Crystal, Functional, Remark, n-SBH [eV], p-SBH [eV]
Al/BP(110) contact, r2SCAN with HSE06 band edges, this method failed a lab check: a barrier's change between two contacts on one III–V crystal; this method failed a lab check: a barrier's change between two nitrides or other such compounds on Si or Ge, 1.50, 0.445
Mo(110) on a cubic ZnS(110) substrate, r2SCAN+rVV10 with HSE06 band edges, this method failed a lab check: a barrier's change between two metals on one substrate, 0.823, 2.58
Al on ZnTe(001), r2SCAN with HSE06 band edges, this method failed a lab check: a barrier's change between two contacts on one III–V crystal; this method failed a lab check: a barrier's change between two nitrides or other such compounds on Si or Ge, 0.83, 1.13
Pt(111) on a Ge2Sb2Te5(0001) substrate, r2SCAN+rVV10 with HSE06 band edges, this method failed a lab check: a barrier's change between two metals on one substrate, 0.203, 0.130
Ti5Te4(110) on a tetragonal BaTiO3(210) substrate, r2SCAN+rVV10 with HSE06 band edges, this method failed a lab check: a barrier's change between two metals on one substrate, 0.10, 3.18
single-layer MoSi2N4 supported on ZrSiSe, r2SCAN+rVV10 with HSE06 band edges, "this method failed a lab check: a barrier's change between two contacts, against spectra", 1.326, 1.051
Ca on 4H-SiC(0001), r2SCAN with HSE06 band edges, this method failed its lab check, 1.00, 2.14
I41/amd Sn(100) on Fm-3m BaO(100), r2SCAN+rVV10 with HSE06 band edges, this method failed a lab check: a barrier's change between two metals on one substrate, 1.51, 1.71